First-principles data

PET-MAD-S 1.6 (machine-learned potential) run on RbAuSe (Cmcm) finished: unit cell volume (12 atoms) = 397.9 Å³, volume per atom = 33.16 Å³
PBEsol run on In3NAs2 (I-4m2) finished: unit cell volume (Z = 2) = 279.3 Å³
HSE06 run on CoSbO4 (I4_1md) finished: unit cell volume = 242.2 Å³, number of formula units Z = 4
r2SCAN run on WSm6O12 (R-3) finished: unit cell volume (hexagonal axes, 57 atoms) = 828.8 Å³, volume per atom = 14.54 Å³
BEEF-vdW run on Sb4Te3 (R-3m) finished: unit cell volume (hexagonal axes) = 722.4 Å³, number of formula units Z = 3, volume per atom = 34.40 Å³
r2SCAN run on Ho5Ge3C (P6_3/mcm) finished: unit cell volume = 394.6 Å³, number of formula units Z = 2
LDA run on ordered ScIn0.5Ga0.5O3 (R3) finished: unit cell volume (hexagonal axes, 30 atoms) = 330.2 Å³
PET-MAD-S 1.6 (machine-learned potential) run on SrBrCl (Cmmm) finished: unit cell volume (Z = 4) = 435.6 Å³
PBEsol run on VS2 (P42/mnm) finished: unit cell volume = 100.1 Å³, number of formula units Z = 2, volume per atom = 16.68 Å³
r2SCAN run on gamma-Ge3N4 (Fd-3m) finished: unit cell volume = 554.4 Å³, number of formula units Z = 8
r2SCAN run on Sc5Fe2Au (I4/mcm) finished: unit cell volume = 635.5 Å³, number of atoms in the cell = 32
LDA run on rock-salt RbI (Fm-3m) finished: unit cell volume = 360.5 Å³, number of atoms in the cell = 8
r2SCAN run on rock-salt ScAs (Fm-3m) finished: unit cell volume (Z = 4) = 164.1 Å³
PBEsol run on BSiSbN4 (R3) finished: unit cell volume (hexagonal axes, Z = 3) = 308.7 Å³
r²SCAN+D3(BJ) run on CuFr4Br3 (Cmmm) finished: unit cell volume = 811.6 Å³, number of formula units Z = 2
PBEsol run on γ′-Co3Nb finished: unit cell volume (4 atoms) = 46.17 Å³
r2SCAN run on InAuP2 (C222_1) finished: unit cell volume = 453.1 Å³, number of formula units Z = 4, volume per atom = 28.32 Å³
PBEsol run on ZrSnO3 (Pm-3m) finished: unit cell volume = 70.33 Å³, number of formula units Z = 1
r2SCAN run on FeNa2O3 (C2) finished: unit cell volume = 253.4 Å³, number of formula units Z = 4
PBE run on Ge2SnTiO6 (P4/mmm) finished: unit cell volume (10 atoms) = 125.6 Å³
vdW-DF-C09 run on Nb5Te2 (I4/mmm) finished: unit cell volume = 290.8 Å³, number of atoms in the cell = 14
PET-MAD-S 1.6 (machine-learned potential) run on Sn2AuPd (P-3m1) finished: unit cell volume = 85.58 Å³, number of atoms in the cell = 4
r2SCAN run on GaCuGe (F-43m) finished: unit cell volume = 195.2 Å³, number of atoms in the cell = 12
r2SCAN run on Hg3SeTe2 (Imm2) finished: unit cell volume = 401.2 Å³, number of formula units Z = 2